At the GGA-PBEsol level, Cu4In3Sn (Pmm2) shows a conventional cell volume of 141.0 Å³ and a number of formula units Z of 1.

At the DFT-LDA level, In2SeS (P-6m2) shows a volume of the conventional unit cell of 210.4 Å³ and a number of atoms in the cell of 8.

According to r²SCAN, hexagonal Zr2S (P63/mmc) has a unit cell volume (Z = 2) of 122.6 Å³ and a volume per atom of 20.44 Å³.

At the r²SCAN level, LaZn2GeN (Cmcm) shows a cell volume V of 337.1 Å³ and a number of formula units Z of 4.